## orthorhombic VPd3 (Fmmm)
mBEEF results
D(E) averaged from about 0.4 eV below to about 0.4 eV above EF: 0.938 states/eV per atom
spin polarization near the Fermi level: 35.45 %
max. atomic spin moment ms: 1.840 μ_B

## orthorhombic Ba2Y3Si2O8F5 (Pba2)
DFT (r2SCAN) results
elastic tensor component C11: 172 GPa
elastic tensor component C12: 74.6 GPa
elastic tensor component C13: 66.2 GPa
elastic tensor component C22: 190 GPa
elastic tensor component C23: 72.9 GPa
elastic tensor component C33: 116 GPa

## cubic ZnTiF6 (Fm-3m), at 12 GPa
GLLB-SC results
computed lowest direct bandgap: 7.075 eV

## orthorhombic ZrTi2GeSi5 (Cmcm)
DFT (r2SCAN) results
ΔHf: -0.56 eV/atom